First-principles data

r²SCAN gives LuHO (F-43m) a formation enthalpy of -2.47 eV atom⁻¹.